Computed values

crystal & symmetry & case & method & remark & result & experiment \\
\hline
HfTaGa & #69 & - & r2SCAN & - & average imaginary part of the interband relative permittivity (800–2500 nm) 31 & - \\
SrGaSn & #156 & - & r2SCAN & - & modulus of rigidity (G) 31.5 GPa; elastic modulus 75.9 GPa; Poisson's ratio 0.21; density 5.30 g/cm³; bulk modulus 41.1 GPa; universal anisotropy 0.62 & - \\
La5YO6Te3 & #44 & - & r2SCAN+rVV10 & - & calculated minimum vertical gap between the valence and conduction bands 2.28 eV & - \\
RbV5S8 & #8 & T/K = 300 & r2SCAN & - & Λ_median of heat-carrying phonons 41 nm; thermal-conductivity-weighted median phonon group velocity 2.9 km s⁻¹; median lifetime of heat-carrying phonons 13 ps & - \\
Y2Pd5Ge2 & P4/mmm & - & r2SCAN & - & plasma energy ħω_p 3.39 eV; √⟨v_F²⟩ 4.99 ×10⁵ m/s; ρ0 × λ 23.0 ×10⁻¹⁶ Ω m²; ħω_p,min 3.21 eV; largest intraband plasma frequency 3.48 eV; resistivity–mean free path product along the best axis 20.9 ×10⁻¹⁶ Ω m² & - \\
MgCdSi2As4 & #82 & (0 0 1)-oriented surface, terminated by half a plane of CdSi, with 2 As beneath, from the bulk band edges & HSE06 & - & surface ionization potential (IP) 5.07 eV & - \\
zirconium triselenide & #11 & small electron polaron & r2SCAN+rVV10 & no self-trapped carrier was found & EST 0.00 eV & - \\
WNi4Ag3 & I4/mmm & - & PBEsol & without LO-TO splitting & maximum zone-center phonon frequency (no LO-TO splitting) 250 cm-1 & - \\
CsTmCdTe3 & #63 & - & r2SCAN+rVV10 & 4f levels left out & ΔE_hull 0.0 meV/atom; density 6.08 g/cm³; formation enthalpy with spin-orbit coupling -1.268 eV/atom & density = 6.036 g/cm³ (orthorhombic, X-ray density) \\
RbTl3Np2Se6 & C2/m & - & r2SCAN+rVV10 & - & modulus of the Np atomic spin moment with SO coupling 2.86 μ_B & - \\
ordered Mg0.2Cd0.8O & #82 & - & PBEsol0+SOC & - & incompressibility 119 GPa & - \\
SrMgAg & #129 & fixed SrMgZn cell & PBEsol & - & ρλ figure of merit for c-axis transport 21.71 10⁻¹⁶ Ω m² & - \\
Ca3YCoHf5Ti5SnO28 & #1 & - & r2SCAN+rVV10 & - & incompressibility 186 GPa & - \\
Ba2GaTiSe5 & #36 & - & r2SCAN+rVV10 & - & VB1–VB2 splitting in the spin channel of the VBM 1.07 eV & - \\
Ca4OCl6 & #186 & - & r2SCAN & - & stiffness matrix element C11 70.7 GPa; stiffness matrix element C12 35.5 GPa; stiffness matrix element C13 28.1 GPa; stiffness matrix element C33 78.0 GPa; stiffness matrix element C44 17.1 GPa & - \\
Nb4Mn5Al & #123 & - & r2SCAN & - & intensity reflection coefficient at 450 nm 58 %; intensity reflection coefficient at 550 nm 58 %; intensity reflection coefficient at 633 nm 59 %; intensity reflection coefficient at 650 nm 59 % & - \\
TaSnSe2 & #187 & under uniaxial strain of -2.25% in the [1-100] direction, other dimensions fixed & MACE-MPA-0 (machine-learned potential) & - & min. optical phonon freq. at Γ (imag. as negative) 24.60 cm-1 & - \\
C4H4N4O & #14 & - & r2SCAN+rVV10 & - & DOS effective mass md* of the conduction band 11 m₀; Nc at room temperature 9.5e+20 per cm³; spacing of the two lowest CBs 0.00 eV; hole effective mass 15 m₀; mh* (DOS) 15 m₀; valence-band effective DOS at room temperature 1.5e+21 per cm³ & - \\
FrPdH & Cmcm & - & HSE06 & - & calculated minimum vertical gap between the valence and conduction bands 1.96 eV; calculated band gap in the presence of spin-orbit coupling 1.79 eV; calculated smallest direct gap including spin–orbit coupling (SOC) 1.87 eV & - \\
strontium nitrate & #205 & mobile electrons & r2SCAN with spin–orbit coupling & The electrons are so heavy that they may hop rather than move in bands, which the calculation assumes & Seebeck coefficient α for a doping density of 1e+18/cm³ at 900 K -877 μV K⁻¹; Seebeck coefficient α for a doping density of 1e+19/cm³ at 900 K -678 μV K⁻¹; Seebeck coefficient α for a doping density of 1e+20/cm³ at 900 K -480 μV K⁻¹; Seebeck coefficient α for a doping density of 1e+21/cm³ at 900 K -280 μV K⁻¹ & - \\
YCu2Au4Al & R-3m & - & r2SCAN & - & unscreened Drude plasma frequency ħω_p 5.90 eV; unscreened plasma energy (minimum over polarisation directions) 4.88 eV; lowest plasmon energy 12.27 eV; plasmonic quality factor −ε1/ε2 at 633 nm 1.3; solar absorptance of an opaque sample 28 %; luminous transmittance T_lum for a 10 nm thin film 39 % & - \\
Ge3Te2Se & #156 & - & r2SCAN+rVV10 & - & ab-plane hole mass 0.23 m₀; hole eff. mass (c direction) 0.72 m₀ & - \\
tricobalt tetrasulfide & #12 & - & r2SCAN & - & DOS effective mass md* of the conduction band 2.0 m₀; Nc at room temperature 7.3e+19 per cm³; splitting between the lowest CB and the next like-spin CB 0.09 eV; hole effective mass 0.35 m₀; mh* (DOS) 0.54 m₀; valence-band effective DOS at room temperature 9.9e+18 per cm³ & - \\
Ni2CrV3(PO4)6 & #1 & - & r2SCAN+U & - & ΔE_hull 17 meV/atom; density 3.50 g/cm³ & - \\
BaMg2Ag2 & I4/mmm & - & r2SCAN & - & modulus of rigidity (G) 14.3 GPa; elastic modulus 38.2 GPa; Poisson's ratio 0.33; density 5.02 g/cm³; bulk modulus 38.4 GPa; universal anisotropy 0.45 & - \\
Mg2LaTaO6 & #148 & uniaxially strained by +2% along [11-20] & DD-RSH-CAM & - & calculated lowest direct band-gap energy E_dir 7.001 eV & - \\
LaMgRhIn3 & #51 & - & r2SCAN & - & incompressibility 75 GPa & - \\
CaRh5Sb2 & #71 & - & r2SCAN & - & incompressibility 143 GPa & - \\
melt-quenched amorphous Sb37Ge31Te27Se5 & - & - & r2SCAN+rVV10 & a learned potential made the glass & phonon heat capacity Cv(100 K) in the harmonic approximation 0.183 J/(g K); phonon heat capacity Cv(150 K) in the harmonic approximation 0.208 J/(g K); phonon heat capacity Cv(200 K) in the harmonic approximation 0.219 J/(g K); phonon heat capacity Cv(250 K) in the harmonic approximation 0.225 J/(g K); phonon heat capacity Cv(300 K) in the harmonic approximation 0.228 J/(g K); phonon heat capacity Cv(400 K) in the harmonic approximation 0.231 J/(g K) & - \\
ordered GaTe0.625Se0.375 & #6 & 53% unlike-species pairs, Pm ordering & r2SCAN+D3(BJ) & - & E_f -0.50 eV/atom & - \\
Mg4Ga2N & I41/amd & - & r2SCAN & - & incompressibility 74 GPa & - \\
orthorhombic LaGaO3(001) on top of orthorhombic CaBr2(010), lattice match 2 & - & - & r2SCAN+rVV10 with HSE06 band edges & - & Ev(film) - Ev(substrate) -0.617 eV; Ec(film) - Ec(substrate) -0.998 eV & - \\